DFT results

Q: What does r2SCAN+rVV10 give for C10H8N4O14SYb2 (C2/c)?
A: The monolayer EA is 5.41 eV, the net moment μ_net of the free-standing layer is 2 μB per formula unit, the layer thickness d (between outermost atomic centres) is 10.91 Å, the bulk interlayer spacing is 9.88 Å and the minimum interatomic separation between neighbouring layers is 1.65 Å.

Q: What does r2SCAN meta-GGA give for Sc4PSe3 (I4/mmm) (remark: metallic, and in good metals electrons carry most of the heat)?
A: The Pugh ratio (K/G) is 1.63, the longitudinal elastic wave velocity (vl) is 5.92 km/s, the transverse speed of sound is 3.44 km/s, the average elastic wave velocity vm is 3.81 km/s, the Debye temperature (ΘD) is 419 K and the lower limit of lattice thermal conductivity is 0.97 W/m-K.

Q: What does r2SCAN meta-GGA give for As3P (Pmm2)?
A: The formation energy from the elements is 0.08 eV atom⁻¹.

Task: estimate the r2SCAN+U result for MnIn2GaO6 (P1).
Answer: electron density-of-states effective mass 17 m_e, Nc at room temperature 1.7e+21 cm⁻³, ΔE to next CB (same spin) 0.48 eV, hole eff. mass 3.8 m_e, hole density-of-states effective mass 4.3 m_e and effective density of states in the valence band at room temperature 2.3e+20 cm⁻³